Computed values

Zr2Cu7 in C2/m by r2SCAN meta-GGA → unit-cell volume (Z = 2) 247.5 Å³
monoclinic Ti6AlIn2N3 in C2/m, no. 12 by DFT (PBEsol) → cell volume V (Z = 2) 328.2 Å³
monoclinic Co3Ni2Cu2 in C2/m, no. 12 by EAM (force field) → cell volume V 157.6 Å³, number of formula units Z 2, volume per atom 11.25 Å³
γ-silicon nitride by r2SCAN meta-GGA → cell volume (Z = 8) 462.0 Å³
tetragonal CaCuGe in P4/nmm, no. 129 by r2SCAN+rVV10 → cell volume (6 atoms) 117.7 Å³
tetragonal Na2PbCl4 in I4/mmm, no. 139 by r2SCAN+rVV10 → unit cell volume 368.3 Å³, number of formula units Z 2, volume per atom 26.31 Å³
α-titanium(III) oxide by CHGNet 0.3.0 (machine-learned potential) → volume of the unit cell (hexagonal axes) 316.8 Å³, number of formula units Z 6
orthorhombic LuScNi2Sn in Pmmn, no. 59 by r2SCAN meta-GGA → cell volume 178.6 Å³, number of atoms in the cell 10, volume per atom 17.86 Å³
Bi4Se3S3 in R3m by r2SCAN+rVV10 → unit cell volume (hexagonal axes) 826.2 Å³, number of formula units Z 3, volume per atom 27.54 Å³
monoclinic NbWPd2Si2 in P21/m, no. 11 by SevenNet-0 (machine-learned potential) → cell volume (12 atoms) 179.9 Å³, volume per atom 14.99 Å³
tetragonal RbCl2F in P4/mmm, no. 123 by r2SCAN meta-GGA → conventional cell volume 107.8 Å³, number of formula units Z 1
vanadium aluminum carbide MAX phase by PET-MAD-S 1.6 (machine-learned potential) → cell volume 94.68 Å³, number of formula units Z 2
rhombohedral Ga2Al5As4Bi3 in R3m, no. 160 by DFT (PBEsol) → volume of the unit cell (hexagonal axes, 42 atoms) 1111 Å³
cubic ZrRhCuSn in F-43m, no. 216 by r2SCAN meta-GGA → volume of the unit cell 267.7 Å³, number of atoms in the cell 16
GdZnI5 in P4/n by r2SCAN meta-GGA → unit cell volume 572.5 Å³, number of formula units Z 2
trigonal ordered GaP0.5Sb0.5 in P3m1, no. 156 by PET-OMAD-S (machine-learned potential) → volume of the unit cell (4 atoms) 96.21 Å³
cubic Cs2AgGaF6 in Fm-3m, no. 225 by PET-OMAD-S (machine-learned potential) → volume of the unit cell 670.0 Å³, number of formula units Z 4, volume per atom 16.75 Å³
cubic KPbIrH6 in F-43m, no. 216 by r2SCAN meta-GGA → unit cell volume (36 atoms) 456.3 Å³
Ir2Rh in I41/amd by DFT (PBEsol) → cell volume 332.5 Å³, number of formula units Z 8
trigonal SrBa2F6 in P-3m1, no. 164 by SevenNet-0 (machine-learned potential) → unit-cell volume 174.9 Å³, number of atoms in the cell 9
orthorhombic PtSn2 in Pnnm, no. 58 by r2SCAN meta-GGA → unit cell volume 141.3 Å³, number of atoms in the cell 6, volume per atom 23.55 Å³
K3AlSb2 in Ibam by r2SCAN meta-GGA → unit cell volume (24 atoms) 907.0 Å³
trigonal TiNbInC in P-3m1, no. 164 by OFR2 → unit cell volume 121.6 Å³, number of formula units Z 2
cubic cobalt monoboride in Pm-3m, no. 221 by r2SCAN meta-GGA → unit cell volume 14.87 Å³, number of formula units Z 1